crystal, symmetry, method, AMSET-calculated electron mobility μ_e at 600 K [cm²/Vs], n-type PF_max at 600 K calculated with AMSET [μW/(cm K²)], AMSET-predicted Seebeck coefficient α at 600 K for 10¹⁹ cm⁻³ electron doping [μV/K], peak n-type ZT at 600 K with an assumed lattice thermal conductivity, electron mobility μ_e at 600 K along the second-highest-mobility axis (AMSET) [cm²/Vs], polar optical phonon scattering rate of electrons in the pure crystal at 600 K [per ps]
PS2, P21, "AMSET without the carriers' screening of phonons (r²SCAN's bands fitted to HSE06's, with spin-orbit coupling)", 11, 9.2, -452, 0.41, 5, 124.2